Computed values

We ran r2SCAN on orthorhombic Ca2Ni2Al (space group Immm) and found that its elastic shear modulus is 30.7 GPa, its modulus of elasticity is 77.9 GPa, its Poisson's ratio ν is 0.27, its ρ is 3.79 g cm⁻³, its bulk modulus B is 55.2 GPa and its elastic anisotropy index Aᵁ is 0.24.